We ran PBEsol+DMFT on Mn3Rh (Pm-3m) (+2.25% (001) biaxial strain) and found that its γel is 59.16 mJ/(mol K²).
We ran PBEsol+DMFT on Gd2CuO4 (I4/mmm) and found that its γel is 3.325 mJ/(mol K²).
We ran PBEsol+DMFT on VPd5 (Cmmm) (-0.8% biaxial strain in the (100) plane) and found that its γel is 31.638 mJ/(mol K²).
We ran PBEsol+DMFT on ZrTiAs2Se2 (C2/m) and found that its γel is 1.830 mJ/(mol K²).